First-principles data

compound, space group, theory, rms displacement along one axis at 0 K (Sr) [Å], rms displacement along one axis at 0 K (Ag) [Å], rms displacement along one axis at 0 K (Si) [Å]
Ag2 Si2 Sr1, "I4/mmm, tetragonal", r²SCAN, 0.041, 0.043, 0.052